Task: estimate the r2SCAN and r2SCAN+rVV10 result for BaSrMgSbP (Cmc21, #36).
Answer: static permittivity 14.7

Task: estimate the DFT (r2SCAN) result for LaAuOSe (Cmme, #67).
Answer: static permittivity 18.1